formula, space group, functional, result
WNiSe4, "P2/c, No. 13", HSE06, unit cell volume (Z = 2) 225.0 Å³
Fe2MnScC, "P4/mmm, No. 123", PET-OMat-S (machine-learned potential), unit cell volume 57.31 Å³; number of atoms in the cell 5